First-principles data

Within r²SCAN+rVV10, α2-Ti3Al(10-10) on a zinc-blende AlSb(110) substrate (remark: this method failed a lab check: work of separation) is found to have a work of separation of 2.14 J/m².

R-3m Ba2PCl(0001) on R3m MoS2(0001) was studied in r²SCAN+rVV10, where its work of separation equals 0.192 J/m², its shortest distance across equals 3.12 Å and its interface dipole equals -0.707 eV.

Al3Sc(111) in contact with Ta2B(101) (CuAl2 structure) was studied in r²SCAN+rVV10 (remark: this method failed its lab check), where its work of separation equals 3.63 J/m², its work of adhesion (at most twice the metal's surface energy) equals 3.00 J/m² and its contact angle equals 0 degrees.

Within r²SCAN+rVV10, P63/mmc C(0001) on P4/mmm PdHg(110) is found to have a work of separation of 0.455 J/m², a shortest distance across of 3.35 Å and a contact potential of -0.0499 eV.

P21/c HfO2(10-1) on P-3m1 BaMg2P2(10-11) was studied in r²SCAN+rVV10, where its work of separation equals 1.14 J/m², its shortest distance across equals 1.90 Å and its interface dipole equals 0.06 eV.

Within r²SCAN+rVV10, I4/mmm CaO2(001) on C2/c BiVO4(010) is found to have a work of separation of 0.507 J/m², a shortest distance across of 2.40 Å and an interface dipole of -0.444 eV.

cubic AlP(110) on a cubic CeO2(110) substrate was studied in r²SCAN+rVV10, where its work of separation equals 2.03 J/m², its shortest distance across equals 1.79 Å and its interface dipole equals 2.40 eV.

cubic CoSi2(111) on a hexagonal perovskite Ba5Nb4O15(0001) substrate was studied in r²SCAN+rVV10 (remark: this method failed a lab check: work of separation), where its work of separation equals 0.40 J/m².

fcc Al(100) on a monoclinic Y2Si2O7(110) substrate was studied in r²SCAN+rVV10 (remark: this method failed a lab check: work of separation), where its work of separation equals 0.826 J/m².

hcp Tl(0001) on a monoclinic ZrO2(110) substrate, coincidence cell 2 was studied in r²SCAN+rVV10 (remark: this method failed a lab check: work of separation), where its work of separation equals 0.657 J/m².

P21/m TiS3(10-1) on I-42d CuGaS2(101) was studied in r²SCAN+rVV10, where its work of separation equals 0.415 J/m², its shortest distance across equals 2.23 Å and its interface dipole equals -0.269 eV.

C2/c Li3TaO4(001) on F-43m InP(100) was studied in r²SCAN+rVV10, where its work of separation equals 0.898 J/m², its shortest distance across equals 2.14 Å and its interface dipole equals -0.166 eV.